formula & space group & case & measured & functional & remark & result \\
\hline
Sr$_{3}$As$_{4}$O$_{12}$ & Im$\bar{3}$m, no. 229 & - & - & G0W0@r2SCAN & - & band narrowing at E$_{F}$ from r2SCAN to G0W0 -6 %; width of the occupied bands in r²SCAN-based single-shot GW 15.69 eV; quasiparticle renormalization factor Z at E$_{F}$ from G₀W₀ on top of r²SCAN 0.707 \\
film of cubic LaPt$_{2}$(111) on orthorhombic InGaN$_{2}$(010) [wurtzite (10-10)] & - & - & - & r2SCAN+rVV10 & - & minimum atom–atom distance between film and substrate 2.12 Å; interfacial dipole -1.12 eV \\
KZnCrTe$_{3}$ & P2$_{1}$/m, no. 11 & - & - & r2SCAN+rVV10 shifted to the HSE06 gap & - & refractive index in the long-wavelength limit 2.95; optical permittivity ε$_{opt}$ 8.72; optical constant n at 589 nm 3.00; long-wavelength birefringence 0.412; birefringence at a wavelength of 589 nm 0.538; direct absorption onset at α = 1 μm⁻¹ 1.10 eV \\
ZrNbSi & Pnma, no. 62 & - & - & r2SCAN & - & bulk modulus B$_{0}$ 160 GPa \\
Na3Ca3AlP4 & P63mc & Zn on Al's site & - & r2SCAN, against HSE06's band edges & - & defect donor level below the conduction band edge 1.80 eV; E$_{A}$ − E$_{V}$ 0.10 eV; ionisation energy of the defect's deepest level with respect to the closer band edge 0.10 eV \\
In$_{3}$GaSb$_{4}$ & I$\bar{4}$2m, no. 121 & interstitial S atom & - & the study of a defect (r2SCAN+rVV10, against HSE06's band edges) & - & energy of formation of the defect with the Fermi energy at the gap centre, in the growth limit that favours it 1.97 eV; formation energy of the interstitial with the Fermi level at midgap, referenced to the pure element 0.84 eV \\
Ta3Fe8Ga & P3m1 & - & - & r2SCAN+SOC & - & magnetic anisotropy energy density 1.35 MJ/m³; μ₀H_K 2.9 T; magnetic hardness parameter √(K/(μ₀M_s²)) 1.12; theoretical limit of the magnetic energy product (BH)_max 269 kJ/m³; μ₀M_spin 1.16 T \\
BaNbO$_{2}$N & P4mm, no. 99 & electrons in the conduction band & - & r2SCAN+SOC & - & Seebeck coefficient S at room temperature and doping concentration 1e+18 cm⁻³ -508 μV K⁻¹; Seebeck coefficient S at room temperature and doping concentration 1e+19 cm⁻³ -313 μV K⁻¹; Seebeck coefficient S at room temperature and doping concentration 1e+20 cm⁻³ -140 μV K⁻¹; Seebeck coefficient S at room temperature and doping concentration 1e+21 cm⁻³ -26 μV K⁻¹ \\
SrZnHf$_{2}$N$_{4}$ & Cmcm, no. 63 & - & - & r2SCAN & - & total (electronic + ionic) dielectric constant 72.5 \\
TiNi3Al2 & P-3m1 & - & - & PBEsol & - & V/N 12.2 Å³ per atom \\
KLaHgBr$_{6}$ & P$\bar{3}$1c, no. 163 & - & - & r2SCAN+rVV10 & - & E_above_hull 85 meV per atom; cohesion energy 3.22 eV atom⁻¹; calculated density 4.37 g/cm3; formation energy per atom including spin-orbit coupling -1.569 eV atom⁻¹ \\
Ag2BiSbTe4 & P2/m & - & - & r2SCAN+rVV10 & - & 46 component of the elastic stiffness tensor in Voigt notation 6.0 GPa \\
W-Ti-Al glass (19 at.% Ti and 18 at.% Al, balance W) & - & - & - & r2SCAN & a learned potential made the glass; some cells are partly ordered & mass density (ρ) 13.3 g/cm3 \\
Al$_{4}$BP$_{5}$ & I$\bar{4}$m2, no. 119 & - & - & r2SCAN & - & min. optical phonon freq. at Γ (imag. as negative) 107.2 1/cm; Tr(κ$_{L}$)/3 at room temperature 36.02 W/m-K; lattice thermal conductivity perpendicular to the c axis at room temperature 38.85 W/m-K; mean phonon thermal conductivity κ$_{ph}$ at room temperature, excluding phonon-isotope scattering 36.16 W/m-K \\
TiFeSb & Pnma, no. 62 & - & - & r2SCAN & - & calculated band gap 0.00 eV \\
Sr$_{4}$RhNbO$_{8}$ & Cmmm, no. 65 & electrons in the conduction band & - & HSE06+SOC & - & Seebeck coefficient S at T = 900 K and doping concentration 1e+18 cm⁻³ -604 μV K⁻¹; Seebeck coefficient S at T = 900 K and doping concentration 1e+19 cm⁻³ -406 μV K⁻¹; Seebeck coefficient S at T = 900 K and doping concentration 1e+20 cm⁻³ -211 μV K⁻¹; Seebeck coefficient S at T = 900 K and doping concentration 1e+21 cm⁻³ -77 μV K⁻¹ \\
MgNi3Al2 & P4/mmm & - & - & r2SCAN & - & modulus of rigidity (G) 67.7 GPa; modulus of elasticity in tension 174 GPa; Poisson's ratio σ 0.28; calculated density 5.66 g/cm3; bulk modulus under hydrostatic loading 135 GPa; universal elastic anisotropy index 1.7 \\
Sn$_{3}$GeSi$_{6}$ & R3m, no. 160 & sheared by +2.25% between the [0001] and [11$\bar{2}$0] axes & - & r2SCAN & - & mean nearest-neighbour distance 2.449 Å; shortest Ge–neighbor distance in the first coordination shell 2.382 Å; distance from Ge to its farthest first-shell neighbor 2.576 Å \\
Ti$_{2}$PbC MAX phase & - & - & density 8.55 g/cm³ (theoretical density from lattice parameters) & r2SCAN & - & modulus of rigidity (G) 80.7 GPa; modulus of elasticity in tension 200 GPa; Poisson's ratio σ 0.24; calculated density 8.39 g/cm3; bulk modulus under hydrostatic loading 128 GPa; universal elastic anisotropy index 0.09 \\
8H-ZnS & P63mc & Al on Zn's site, site 2b at 1/3 2/3 0.38, in the growth that favours it most & - & r2SCAN with HSE06 band edges & - & E$_{form}$ at the VBM (q = +1) -2.02 eV; E$_{form}$ at the VBM (q = 0) 1.33 eV; E$_{form}$ at the VBM (q = -1) 5.17 eV \\
Ag$_{2}$MnCr$_{2}$S$_{6}$ & C2/m, no. 12 & - & - & r2SCAN & - & calculated rate of change of the minimum vertical gap with the natural logarithm of volume -1.13 eV; d ln μ/d ln V of the magnetic moment μ 0.24; bulk modulus under hydrostatic loading 29.6 GPa \\
Co(C$_{4}$H$_{6}$N$_{8}$)(N$_{3}$)$_{2}$(01$\bar{1}$) surface & P$\bar{1}$, no. 2 & outermost layer HN$_{3}$, subsurface CHN$_{3}$, from the bulk band edges & - & HSE06 & - & E$_{vac}$ − E$_{CBM}$ 2.56 eV \\
Ba$_{3}$ZrS$_{5}$(112) surface & I4/mcm, no. 140 & outermost layer a half layer of Ba$_{4}$S$_{2}$, subsurface 2 S, from the bulk band edges & - & r2SCAN+rVV10 & - & surface ionization potential 3.60 eV \\
ZrTiS$_{6}$ & Pm, no. 6 & - & - & r2SCAN+rVV10 & - & r.m.s. amplitude of vibration of zirconium parallel to the a axis at 298 K 0.086 Å; rms vibrational amplitude of Zr in the b direction at 298 K 0.064 Å; rms vibrational amplitude of zirconium in the c direction at 298 K 0.085 Å; r.m.s. amplitude of vibration of titanium parallel to the a axis at 298 K 0.095 Å; rms vibrational amplitude of Ti in the b direction at 298 K 0.070 Å; rms vibrational amplitude of titanium in the c direction at 298 K 0.086 Å \\
Sc$_{5}$SiTe$_{5}$ & C2/m, no. 12 & - & - & r2SCAN+rVV10 & - & ħω_p 2.50 eV; Fermi-surface rms average of v$_{F}$ 4.81 ×10⁵ m/s; ρ$_{0λ}$ product 38.7 ×10⁻¹⁶ Ω m²; lowest free-carrier plasma energy 2.30 eV; ω$_{p}$,max 2.83 eV; ρλ product along the best axis 31.7 ×10⁻¹⁶ Ω m² \\
LaBiO$_{3}$ & R3c, no. 161 & electrons in the conduction band & - & r2SCAN+SOC & - & Seebeck coefficient S at T = 600 K and doping concentration 1e+18 cm⁻³ -742 μV K⁻¹; Seebeck coefficient S at T = 600 K and doping concentration 1e+19 cm⁻³ -544 μV K⁻¹; Seebeck coefficient S at T = 600 K and doping concentration 1e+20 cm⁻³ -346 μV K⁻¹; Seebeck coefficient S at T = 600 K and doping concentration 1e+21 cm⁻³ -150 μV K⁻¹ \\
RbTlMoBr6 & P-31c & - & - & r2SCAN+U+rVV10 & - & E_above_hull 68 meV per atom; calculated density 4.40 g/cm3; formation energy per atom including spin-orbit coupling -1.017 eV atom⁻¹ \\
Ba3TiTa2O9 & P-1 & - & - & r2SCAN+U & has imaginary modes; may be too low, without LO-TO splitting & maximum phonon frequency 758 1/cm \\
Cd5SeS4 & R3m & at 300 K & - & r2SCAN+rVV10 & - & a-axis lattice thermal conductivity of a single 100 nm grain 3.8 W/m-K; intragranular κ$_{lat}$ along the b axis (grain size 100 nm) 3.8 W/m-K; κ$_{L}$ along c in a single 100 nm grain 2.4 W/m-K \\
CsTbS2 & R-3m & at 300 K & - & r2SCAN+rVV10 & - & a-axis phonon thermal conductivity κ$_{ph}$ 4.5 W/m-K; b-axis lattice thermal conductivity 4.5 W/m-K; lattice thermal conductivity κ$_{l}$ in the c direction 2.9 W/m-K \\
Sc$_{2}$Ga$_{9}$Al & P4/mmm, no. 123 & - & - & r2SCAN & - & main component V$_{zz}$ of the EFG tensor at Al 0.71 ×10²¹ V/m²; asymmetry parameter of the electric field gradient at Al 0.00; modulus of the aluminum nuclear quadrupole coupling e²Qq/h 2.51 MHz; highest Al NQR frequency 0.752 MHz \\
8H-SiC & P63mc & neutral C vacancy, site 2b at 1/3 2/3 0.22, C-rich & - & r2SCAN & - & formation energy before geometry optimization 5.18 eV \\